Formula	Space group	Case	Method	Remark	Result
NaPbB5O9	P21/c	Be on B's site, site 4e at 0.33 0.11 0.73	r²SCAN with HSE06 band edges	-	E_ZPL (electron capture, initial charge 0) 4.85 eV; relaxation energy for electron capture in charge state 0 1.35 eV; ⟨ħω⟩ (e⁻ capture, initial q = 0) 98 meV; classical barrier for nonradiative electron capture in the 0 charge state 2.26 eV; peak emission energy E_em for electron capture at charge 0 (if radiative) 3.50 eV; free-to-bound emission linewidth at room temperature (electron capture in charge state 0) 0.88 eV
substitutional Pt on the Ni site at the NiSi2(001)/Si(001) interface	-	1.69×10¹⁴ cm⁻²	HSE	this method puts another site lower; an idealized interface; the same calculation in r2SCAN failed its lab check	energy of segregation to the interface from within NiSi2 -0.02 eV; change in n-type Schottky barrier height (doped − undoped) -0.05 eV
AuNi2Y2	Cmmm	-	GGA-PBEsol	-	mean atomic volume 18.5 Å^3/atom
Sc5FrSe8	C2/m	-	r²SCAN+rVV10	-	mean atomic volume 25.9 Å^3/atom